Calculated properties

At the r²SCAN level, Sc3Co2IrSn3 (P-62m) shows a states at the Fermi level per eV per atom of its element (Sc 3d) of 0.46, a states at the Fermi level per eV per atom of its element (Co 3d) of 0.50, a states at the Fermi level per eV per atom of its element (Ir 5d) of 0.26, a states at the Fermi level per eV per atom of its element (Sn 5s) of 0.010 and a states at the Fermi level per eV per atom of its element (Sn 5p) of 0.26.
At the r²SCAN level, Al3LaZn2 (C2/m, monoclinic) shows an absorption of a small sphere in water (400 to 700 nm) of 10 μm²/μm³ and an absorption of a small sphere in water (700 to 1350 nm) of 3.3 μm²/μm³.